{"compound": "NiTa2O6", "space_group": "Pbcn", "method": "r2SCAN+U", "wavenumber of the lowest optical phonon at the Γ point [cm^-1]": 28}